{"compound": "LiMg2Ga", "space_group": "Fm-3m", "method": "r2SCAN", "magnetic moment [μB/atom]": 0.00}
{"compound": "ScCu2O4", "space_group": "I4_1/a", "method": "vdW-DF2", "magnetic moment [μB/atom]": 0.00}
{"compound": "Ni14PtSn", "space_group": "Amm2", "method": "r2SCAN", "magnetic moment [μB/atom]": 0.60}
{"compound": "MnRu2Sb", "space_group": "Fm-3m", "method": "PBEsol+SOC", "magnetic moment [μB/atom]": 1.01}
{"compound": "covellite CuS", "space_group": "P6_3/mmc", "method": "optB86b-vdW", "magnetic moment [μB/atom]": 0.00}
{"compound": "CoPdMn2", "space_group": "R-3m", "method": "PBEsol", "magnetic moment [μB/atom]": 1.94}
{"compound": "FeCo3Al4", "space_group": "P4/mmm", "method": "r2SCAN", "magnetic moment [μB/atom]": 0.00}
{"compound": "Co8FeRu5Ni2", "space_group": "I-42m", "method": "HSE06", "magnetic moment [μB/atom]": 1.66}
{"compound": "LaAcO2Te", "space_group": "Pmmn", "method": "r2SCAN+rVV10", "magnetic moment [μB/atom]": 0.00}
{"compound": "Sr2La2O5", "space_group": "R-3m", "method": "r2SCAN", "magnetic moment [μB/atom]": 0.00}
{"compound": "Np3Tl", "space_group": "Pm-3m", "method": "PBEsol", "magnetic moment [μB/atom]": 3.05}
{"compound": "CoTi(SO4)3", "space_group": "Cc", "method": "r2SCAN+U", "magnetic moment [μB/atom]": 0.00}
{"compound": "Fe2AlGe", "space_group": "Fmm2", "method": "PBEsol", "magnetic moment [μB/atom]": 0.03}
{"compound": "NiRhSb6", "space_group": "C2/m", "method": "PBEsol", "magnetic moment [μB/atom]": 0.00}
{"compound": "Eu4Re6O19", "space_group": "I23", "method": "r2SCAN", "magnetic moment [μB/atom]": 0.89}
{"compound": "Ti6MoCo5", "space_group": "Cmmm", "method": "r2SCAN", "magnetic moment [μB/atom]": 0.26}